Simulation summary

With r2SCAN with HSE06 band edges, we obtain for a $\mathrm{Cl_{O}}$ center in Mg$_2$Pt$_3$O$_8$ (magnesium platinum oxide) in C2/m (Wyckoff position 4i (0.4, 0, 0.63)) (remark: further charges may be stable) a no. of unpaired e⁻ (charge +1) of 0.00 and a no. of unpaired e⁻ (charge 0) of 1.
With r2SCAN, we obtain for ZrNi$_2$P$_2$ (zirconium nickel phosphide) in P-3m1 a main component V$_{zz}$ of the EFG tensor at Zr of -1.04 ×10²¹ V/m², an EFG asymmetry parameter η at the Zr site of 0.00, a magnitude of the Zr quadrupole coupling constant of 4.44 MHz, a max. NQR freq. (Zr) of 1.33 MHz, a main component V$_{zz}$ of the EFG tensor at Ni of 3.28 ×10²¹ V/m² and an EFG asymmetry parameter η at the Ni site of 0.00.
Calculations on Sr$_2$AuP (strontium gold phosphide) in P2$_1$/m (at T = 600 K) with r2SCAN+rVV10 yield a median free path ℓ of the phonons that carry heat of 16 nm, a median phonon group velocity (heat-carrying modes) of 1.8 km s⁻¹ and a median phonon scattering time for heat-carrying modes of 7.6 ps.
Calculations on NbV$_3$O$_{10}$ (niobium vanadium oxide) in Pm with r2SCAN+rVV10 (remark: doubtful: it includes the strain energy of another functional's geometry) yield an excess enthalpy over a mechanical mixture of P21/m V$_2$O$_5$ and P21/m Nb$_2$O$_5$ of 19.63 meV/atom.